Simulation summary

| crystal | space group | theory | result |
|---|---|---|---|
| titanium cobalt ruthenium silicide (Ti2CoRuSi2) | R3m, no. 160 | OFR2 | conventional cell volume (hexagonal axes, Z = 3) 275.3 Å³; volume per atom 15.30 Å³ |
| Ba2OSc2Si2 | I4/mmm, no. 139 | PBEsol | unit cell volume 330.7 Å³; number of atoms in the cell 14 |
| potassium gold aluminum phosphide (KAuAlP) | P3m1, no. 156 | r2SCAN | volume of the conventional unit cell (4 atoms) 104.8 Å³; volume per atom 26.21 Å³ |
| ordered Sn0.0625Si0.4375Ge0.5 | P-4m2, no. 115 | PBEsol | unit cell volume (16 atoms) 352.6 Å³; volume per atom 22.04 Å³ |